Calculated properties

compound	space group	method	result
CuLi3MgSn2	R3m, rhombohedral	r2SCAN meta-GGA	conventional cell volume (hexagonal axes) 381.4 Å³; number of formula units Z 3
W	Im-3m	DFT (PBE)	conventional cell volume (2 atoms) 32.12 Å³; volume per atom 16.06 Å³
Ca4Te5Y	I4/mmm, tetragonal	r2SCAN+rVV10	cell volume V 621.6 Å³; number of formula units Z 2
Pd2CuZn	P-1	DFT (PBEsol)	conventional cell volume (4 atoms) 54.19 Å³